[our DFT code (LDA)] C-face 3C-SiC(111) terminated with 2/3 ML CN and 1/3 ML SiH3 under −0.5% strain (remark: counted from the hydrogen-terminated face): added surface stress = -4.84 N/m
[GGA-PBEsol] −2.5% strained C-terminated 3C-SiC(111) surface functionalized with ⅔ CN and ⅓ P (remark: counted from the hydrogen-terminated face): added surface stress = -4.91 N/m
[VASP (PBE)] H-terminated diamond (111) (remark: counted from the hydrogen-terminated face): added surface stress = 0.000 N/m